DFT results

thiogallate-type cadmium thioaluminate (CdAl2S4) | r2SCAN | heat capacity at constant volume (50 K): 37.1 J/(mol K) | heat capacity at constant volume (100 K): 77.7 J/(mol K) | heat capacity at constant volume (200 K): 128.8 J/(mol K) | heat capacity at constant volume (298 K): 149.8 J/(mol K) | heat capacity at constant volume (600 K): 168.0 J/(mol K) | heat capacity at constant volume (1000 K): 172.2 J/(mol K)
zincblende magnesium selenide (MgSe) | PET-OMAD-S (machine-learned potential) | orientation-averaged linear thermal expansion coefficient α$_L$(300 K): 5.809 10⁻⁶/K | Grüneisen parameter at room temperature: 0.527 | C$_p$(300 K): 46.32 J/(mol K) | entropy at 298.15 K: 69.38 J/(mol K) [experiment: MgSe (phase not stated): standard entropy 62.8 J/(mol K) (298 K); MgSe (rock salt, Fm-3m): heat capacity 47.98 J/(mol K) (298 K)]
CrTiS$_4$ (space group C2/m, No. 12) | r2SCAN+rVV10 | energy above hull (E$_{hull}$): 80 meV atom⁻¹ | cohesive energy per atom: 4.62 eV per atom | total density of states (TDOS) at E$_F$: 0.43 per eV per atom | unenhanced Sommerfeld coefficient γ: 6.12 mJ/(mol K²) | mass density: 3.46 g/cc
Ni$_8$GeSi$_7$ (space group P$\bar{1}$, No. 2) | r2SCAN | energy above hull (E$_{hull}$): 12 meV atom⁻¹ | cohesive energy per atom: 5.06 eV per atom | total density of states (TDOS) at E$_F$: 0.26 per eV per atom | unenhanced Sommerfeld coefficient γ: 9.9 mJ/(mol K²) | mass density: 6.35 g/cc
La3Ag4Ga2 (space group C2/m) | r2SCAN | energy above hull (E$_{hull}$): 42 meV atom⁻¹ | cohesive energy per atom: 3.65 eV per atom | total density of states (TDOS) at E$_F$: 0.83 per eV per atom | unenhanced Sommerfeld coefficient γ: 17.64 mJ/(mol K²) | mass density: 7.49 g/cc
Ba$_2$RhIrSn$_4$ (space group Amm2, No. 38) | r2SCAN | energy above hull (E$_{hull}$): 2 meV atom⁻¹ | cohesive energy per atom: 4.36 eV per atom | total density of states (TDOS) at E$_F$: 0.43 per eV per atom | unenhanced Sommerfeld coefficient γ: 8.16 mJ/(mol K²) | mass density: 8.08 g/cc | formation energy with SOC: -0.647 eV per atom
SrCd$_2$C$_3$N$_6$ (space group C2/m, No. 12) | PET-OMAD-S (machine-learned potential) | orientation-averaged linear thermal expansion coefficient α$_L$(300 K): 10.24 10⁻⁶/K | Grüneisen parameter at room temperature: 1.081 | C$_p$(300 K): 213.2 J/(mol K) | entropy at 298.15 K: 259.9 J/(mol K)
RbFe$_2$S$_3$ (space group Cmcm, No. 63) | r2SCAN | heat capacity at constant volume (50 K): 48.0 J/(mol K) | heat capacity at constant volume (100 K): 84.6 J/(mol K) | heat capacity at constant volume (200 K): 122.4 J/(mol K) | heat capacity at constant volume (298 K): 135.6 J/(mol K) | heat capacity at constant volume (600 K): 145.8 J/(mol K) | heat capacity at constant volume (1000 K): 148.2 J/(mol K)
Co$_7$Ni$_2$ (space group P$\bar{3}$1m, No. 162) | PBEsol+DMFT | Sommerfeld parameter γ: 151.20 mJ/(mol K²)
Ba$_2$YAuO$_6$ (space group Fm$\bar{3}$m, No. 225) | r2SCAN | vib. entropy (50 K): 22 J/(mol K) | vib. entropy (100 K): 76 J/(mol K) | vib. entropy (200 K): 175 J/(mol K) | vib. entropy (298 K): 251 J/(mol K) | vib. entropy (600 K): 407 J/(mol K) | vib. entropy (1000 K): 530 J/(mol K)
Sr$_2$CaGaO (space group P4/mmm, No. 123) | r2SCAN+rVV10 | energy above hull (E$_{hull}$): 70 meV atom⁻¹ | cohesive energy per atom: 3.85 eV per atom | total density of states (TDOS) at E$_F$: 0.32 per eV per atom | unenhanced Sommerfeld coefficient γ: 3.75 mJ/(mol K²) | mass density: 4.02 g/cc
SrCaAgBi (space group F$\bar{4}$3m, No. 216) | r2SCAN | lowest optical phonon frequency at Γ (imaginary shown as negative): 56.28 cm⁻¹ | orientation-averaged linear thermal expansion coefficient α$_L$(300 K): 20.16 10⁻⁶/K | Grüneisen parameter at room temperature: 1.653 | C$_p$(300 K): 100.92 J/(mol K) | entropy at 298.15 K: 197.12 J/(mol K)
K$_2$NiVS$_4$ (space group Fddd, No. 70) | r2SCAN+rVV10 | vib. entropy (50 K): 32.8 J/(mol K) | vib. entropy (100 K): 94.4 J/(mol K) | vib. entropy (200 K): 191.2 J/(mol K) | vib. entropy (298 K): 260.0 J/(mol K) | vib. entropy (600 K): 392.0 J/(mol K) | vib. entropy (1000 K): 492.0 J/(mol K)
Co2P (space group Fm-3m) | r2SCAN, harmonic | high-to-low edge ratio of the lowest-lying vibrational band gap at the r2SCAN level (1 if no gap opens): 1.29 | r2SCAN ZPE: 54.1 meV atom⁻¹ | r2SCAN vibrational entropy at 298 K: 61.2 J/(mol K) | harmonic vibrational heat capacity per unit volume at 298 K calculated with r2SCAN: 3.14 MJ/(m³·K) [experiment: Co2P (rhomb, Pnma): standard entropy 77.4 J/(mol K) (298 K)]
Ni4Zn3Ga2 (space group C2/m) | r2SCAN | energy above hull (E$_{hull}$): 44 meV atom⁻¹ | cohesive energy per atom: 3.47 eV per atom | total density of states (TDOS) at E$_F$: 0.35 per eV per atom | unenhanced Sommerfeld coefficient γ: 7.47 mJ/(mol K²) | mass density: 8.77 g/cc
HgGaSbTe (space group R3m, No. 160), element: Hg | r2SCAN, harmonic, at constant volume | harmonic heat capacity at 298 K by r2SCAN: 96.8 J/(mol K)
epsilon carbide (Fe$_3$C) | PBEsol+DMFT | Sommerfeld parameter γ: 46.20 mJ/(mol K²) [experiment: Fe3C (Pnma): Sommerfeld coefficient 6.24 mJ/(mol K²)]
MgPd$_3$O$_6$ (space group Cmmm, No. 65) | r2SCAN | heat capacity at constant volume (50 K): 18 J/(mol K) | heat capacity at constant volume (100 K): 62 J/(mol K) | heat capacity at constant volume (200 K): 136 J/(mol K) | heat capacity at constant volume (298 K): 181 J/(mol K) | heat capacity at constant volume (600 K): 228 J/(mol K) | heat capacity at constant volume (1000 K): 241 J/(mol K)
L21 Ni$_2$VGa | r2SCAN | energy above hull (E$_{hull}$): 15 meV atom⁻¹ | cohesive energy per atom: 4.51 eV per atom | total density of states (TDOS) at E$_F$: 0.71 per eV per atom | unenhanced Sommerfeld coefficient γ: 6.72 mJ/(mol K²) | mass density: 8.36 g/cc
Ca$_3$Co$_4$P$_4$ (space group I$\bar{4}$3m, No. 217) | r2SCAN | energy above hull (E$_{hull}$): 42 meV atom⁻¹ | cohesive energy per atom: 4.36 eV per atom | total density of states (TDOS) at E$_F$: 0.29 per eV per atom | unenhanced Sommerfeld coefficient γ: 7.6 mJ/(mol K²) | mass density: 4.71 g/cc
SrMgGe (space group Pnma, No. 62) | PET-OMAD-S (machine-learned potential) | lowest optical phonon frequency at Γ (imaginary shown as negative): 77.81 cm⁻¹ | orientation-averaged linear thermal expansion coefficient α$_L$(300 K): 19.80 10⁻⁶/K | Grüneisen parameter at room temperature: 1.506 | C$_p$(300 K): 73.44 J/(mol K) | entropy at 298.15 K: 109.83 J/(mol K)
Hf2ZrVN2 (space group Pm) | PBEsol+DMFT | Sommerfeld parameter γ: 7.038 mJ/(mol K²)
YTiN$_2$ (space group R$\bar{3}$m, No. 166) | PBEsol+DMFT | Sommerfeld parameter γ: 3.252 mJ/(mol K²)
Ba$_2$Mg$_6$Zn (space group C2/m, No. 12) | r2SCAN | energy above hull (E$_{hull}$): 86 meV atom⁻¹ | cohesive energy per atom: 1.78 eV per atom | total density of states (TDOS) at E$_F$: 0.63 per eV per atom | unenhanced Sommerfeld coefficient γ: 13.41 mJ/(mol K²) | mass density: 3.03 g/cc